First-principles data

formula	symmetry	method	result
EuAgBi	Pnma	r2SCAN meta-GGA	unit cell volume 335.4 Å³; number of atoms in the cell 12; volume per atom 27.95 Å³
IrPdSi₂	#11	GGA-PBEsol	unit cell volume 115.1 Å³; number of atoms in the cell 8; volume per atom 14.39 Å³
Ti6NiAg3Al2	I4mm	r2SCAN meta-GGA	unit cell volume (24 atoms) 382.9 Å³
Na₄PbCTe	#160	WC	unit cell volume (hexagonal axes) 633.0 Å³; number of formula units Z 3
Ta₅Nb	#25	GGA-PBEsol	unit cell volume (6 atoms) 107.7 Å³
alpha-MoB₂	-	GGA-PBEsol	unit cell volume 25.84 Å³; number of formula units Z 1
ZrGeO4	P-4m2	rigid-ion Morse (force field)	unit cell volume (6 atoms) 65.36 Å³
Mg2TlAlI8	Cmmm	PET-MAD-S 1.6 (machine-learned potential)	unit cell volume (24 atoms) 916.2 Å³; volume per atom 38.17 Å³
Ni₁₂Zn₉Sn₂Ge	#47	r2SCAN meta-GGA	unit cell volume (24 atoms) 294.0 Å³
InNO₃	#160	GGA-PBEsol	unit cell volume (hexagonal axes) 242.4 Å³; number of formula units Z 3
Pb2OPo	P4/nmm	PET-MAD-S 1.6 (machine-learned potential)	unit cell volume (Z = 2) 229.2 Å³
Rb₂AgVSe₄	#70	GGA-PBE	unit cell volume (64 atoms) 2895 Å³